First-principles data

Q: What does r²SCAN+DMFT at 600 K with a fixed double counting, paramagnetic, from the conductivity under 0.5 eV give for MnFe4Si3 (space group Im-3m) (double counting: fixed, bands: r2scan, kelvin: 600, wavelength: 5000)?
A: The plasma energy from the DMFT conductivity integrated up to 0.5 eV is 2.30 eV.